According to Boltzmann equation in the hybrid HSE06, with Co's mass set to 27, delafossite CoCuO2 in R-3m, no. 166 (temperature: 300, grain: 20, mass of: Co, mass: 27.0) has an average lattice thermal conductivity at 300 K for a grain size of 20 nm (BTE, HSE06, atomic mass of one element changed) of 21.36 W/m-K.